Q: What does r2SCAN+rVV10 give for perovskite SrHfS3 [Pnma]?
A: The unit cell volume (Z = 4) is 460.2 Å³ and the volume per atom is 23.01 Å³.

Task: estimate the rigid-ion Morse (force field) result for Cr2O3 [R-3c].
Answer: unit cell volume (hexagonal axes, 30 atoms) 294.6 Å³ and volume per atom 9.819 Å³

Q: What does r2SCAN meta-GGA give for the Sr-Mg-Zn compound Sr2MgZn3 [No. 187]?
A: The unit cell volume is 162.3 Å³ and the number of formula units Z is 1.

Task: estimate the DFT (PBEsol) result for Ga2BP3 [No. 36].
Answer: unit cell volume 402.1 Å³, number of atoms in the cell 24 and volume per atom 16.75 Å³